GGA-PBEsol predicts that Bi1 Ge2 Sb1 Te5 in Cm, #8 has a conventional cell volume (18 atoms) of 552.5 Å³.

GGA-PBEsol predicts that CuZn2Ga in Pmm2 has a conventional cell volume of 54.72 Å³ and a number of formula units Z of 1.

r²SCAN predicts that Rb2Li2ZrTe4 in C222 has a conventional cell volume (Z = 2) of 657.0 Å³.

r²SCAN predicts that Ba3 S9 Sr1 Ta2 in P$\bar{3}$m1, #164 has a conventional cell volume of 409.0 Å³ and a number of atoms in the cell of 15.

MS-B86bl predicts that cubic MoC in Fm$\bar{3}$m, #225 has a conventional cell volume (Z = 4) of 82.70 Å³ and a volume per atom of 10.34 Å³.

GGA-PBEsol predicts that TiTaSiGe in Pmm2 has a conventional cell volume of 123.9 Å³, a number of atoms in the cell of 8 and a volume per atom of 15.49 Å³.

r²SCAN gives Gd2 O2 Se1 in P$\bar{3}$m1, #164 a conventional cell volume of 90.20 Å³ and a number of atoms in the cell of 5.

r2SCAN+D3(BJ) gives Cd1 Mg7 O8 in P3m1, #156 a conventional cell volume of 194.7 Å³ and a number of formula units Z of 1.

r²SCAN gives Au1 Ba8 Sr2 in C2/m, #12 a conventional cell volume (Z = 2) of 1332 Å³.

HSE03 predicts that Al1 Bi2 Tl1 in I$\bar{4}$2d, #122 has a conventional cell volume of 581.4 Å³ and a number of formula units Z of 4.

r²SCAN gives Ag1 Ga1 Se4 Zn2 in Pc, #7 a conventional cell volume (16 atoms) of 380.8 Å³.

GGA-PBEsol gives Te1 Zr5 in C2/m, #12 a conventional cell volume (Z = 2) of 263.3 Å³ and a volume per atom of 21.94 Å³.

GGA-PBE predicts that N3 Nb2 Ti1 in P$\bar{3}$m1, #164 has a conventional cell volume of 62.13 Å³ and a number of formula units Z of 1.

GGA-PBE predicts that Be6 N8 Si3 in P$\bar{4}$m2, #115 has a conventional cell volume (17 atoms) of 134.1 Å³.

HSE06+D3 gives C8H8O2S2 in P-1 a conventional cell volume (20 atoms) of 211.9 Å³.

LDA predicts that B2 Mn1 in P6/mmm, #191 has a conventional cell volume of 21.52 Å³ and a number of atoms in the cell of 3.

PBE+D3(BJ) gives BiSbS3 in C2 (remark: doubtful: it relaxed to a cell whose proportions differ from the given one's by over 8%) a conventional cell volume (20 atoms) of 485.6 Å³.

r2SCANh+SOC predicts that C1 Ge4 Si4 Sn1 in Cm, #8 has a conventional cell volume of 395.8 Å³ and a number of atoms in the cell of 20.

r2SCAN+rVV10 gives Cd1 Pb1 S4 Si1 in P2$_{1}$2$_{1}$2$_{1}$, #19 a conventional cell volume (Z = 4) of 675.6 Å³.

r²SCAN predicts that Mo4ZnAlC2 in P-6m2 has a conventional cell volume (8 atoms) of 105.7 Å³ and a volume per atom of 13.21 Å³.

GGA-PBE gives Hg1 Se1 in Pnma, #62 a conventional cell volume of 254.8 Å³ and a number of atoms in the cell of 8.

r²SCAN gives K4 O7 V2 in C2/m, #12 a conventional cell volume of 451.4 Å³ and a number of atoms in the cell of 26.

GGA-PBEsol predicts that As3 Ga7 N2 P2 in R3m, #160 has a conventional cell volume (hexagonal axes) of 780.9 Å³ and a number of atoms in the cell of 42.

r2SCAN+D3(BJ)-ATM gives As1 F4 K1 in C2, #5 a conventional cell volume (12 atoms) of 200.0 Å³.

GGA-PBEsol gives Co2 In1 in P6$_{3}$/mmc, #194 a conventional cell volume (Z = 2) of 80.68 Å³ and a volume per atom of 13.45 Å³.

r²SCAN predicts that Hf1 Ti1 V2 Zn12 in I4/mmm, #139 has a conventional cell volume (32 atoms) of 460.7 Å³ and a volume per atom of 14.40 Å³.

r2SCAN+rVV10 predicts that KBeAs in P63/mmc has a conventional cell volume (6 atoms) of 134.0 Å³.

Stillinger-Weber (force field) predicts that Hg3CdS4 in P-43m has a conventional cell volume of 200.5 Å³ and a number of atoms in the cell of 8.

r²SCAN gives Te1 Zr3 in I$\bar{4}$, #82 a conventional cell volume (Z = 8) of 735.0 Å³.

r2SCAN+D3(BJ) gives Ga1 N1 in P4$_{2}$/mnm, #136 a conventional cell volume of 94.90 Å³ and a number of atoms in the cell of 8.

r2SCAN+rVV10 gives Be6 Ni1 Zn1 in R$\bar{3}$m, #166 a conventional cell volume (hexagonal axes) of 211.9 Å³ and a number of formula units Z of 3.

SevenNet-l3i5 (machine-learned potential) predicts that Al2 Co3 Ru3 in P$\bar{6}$m2, #187 has a conventional cell volume of 102.6 Å³, a number of formula units Z of 1 and a volume per atom of 12.83 Å³.